| Crystal | Space group | Method | Result |
|---|---|---|---|
| LiHg2Tl | Fm-3m | DFT (r2SCAN) | total magnetic moment per atom 0.00 Bohr magnetons per atom |
| Li2PdPt | No. 139 | r2SCAN+rVV10 | plasma frequency maximized over polarization directions 7.98 eV; plasma frequency anisotropy (ωp,max − ωp,min) 4.92 eV |